First-principles data

When KAgC2 (P42/mmc) is calculated with r²SCAN (remark: doubtful: two programs disagree under PBEsol), the orientationally averaged effective hole mass (harmonic average) is 1.969 m0.
When cubic Au (110) deposited on tetragonal CuGaTe2 (110) is calculated with r2SCAN+rVV10, the shortest nearest-neighbor distance across the interface is 2.60 Å and the interfacial dipole is 0.271 eV.